## monoclinic KC₃O₄N₃ (C2/m)
r2SCAN results
C44: 3.7 GPa
C55: 11.2 GPa
C66: 8.6 GPa
C15: -14.8 GPa
C25: -3.9 GPa
C35: -5.5 GPa

## monoclinic intermetallic YCuGa (C2/m)
r2SCAN results
nearest-neighbour bond length d(Cu–Ga): 2.49 Å
nearest-neighbour bond length d(Y–Cu): 2.95 Å

## orthorhombic strontium palladium oxide (SrPdO₂) (Cmme)
r2SCAN results
average net Bader charge per Sr atom: 1.59 e
average net Bader charge per Pd atom: 0.78 e
average net Bader charge per O atom: -1.19 e

## NbVS4 (Cmm2)
r2SCAN+rVV10 shifted to the HSE06 gap results
a-axis refractive index at 589 nm: 3.46
refractive index along the b axis at 589 nm: 2.65
n (E ∥ c, λ = 589 nm): 3.15